DFT results

1. AgCs3Te2O8 (space group P-3m1, No. 164): DFT-HSE06 calculated minimum vertical gap between the valence and conduction bands 3.36 eV, bandgap calculated with spin–orbit coupling (SOC) 3.28 eV, calculated minimum vertical band gap in the presence of SOC 3.31 eV
2. Nb3Ti3Si2 (space group Pmm2, No. 25), superlattice period 1 + 1: DFT-r2SCAN density of states within about 0.4 eV of the Fermi energy 0.828 states/eV per atom